According to r²SCAN+rVV10 and r²SCAN, C10H10O6 (P-1) has a Fröhlich electron-phonon coupling parameter for holes of 3.16 and an effective longitudinal optical phonon frequency of 77 meV. At the r²SCAN level, ullmannite-type IrSbS shows a Fröhlich electron-phonon coupling parameter for holes of 0.256, a polaron binding energy for holes of 6.9 meV, a polaron-renormalised hole mass of 0.54 m_e and an effective longitudinal optical phonon frequency of 27 meV.